{"compound": "ZrPd3Au4", "space_group": "Immm", "method": "r²SCAN", "interband ε2 (0.5 eV)": 49, "interband ε2 (0.75 eV)": 33, "interband ε2 (1 eV)": 22, "interband ε2 (1.25 eV)": 22, "interband ε2 (1.5 eV)": 22, "interband ε2 (2 eV)": 33}
{"compound": "Ti3CoN", "space_group": "Pm-3m", "system": "double counting: fixed, bands: r2scan, kelvin: 600", "method": "r2SCAN+DMFT at 600 K with a fixed double counting", "magnetic ions' share of the states at the poorer edge of the gap by DMFT, taken as 0 if there is no gap or a wide band sets it [%]": 0.00}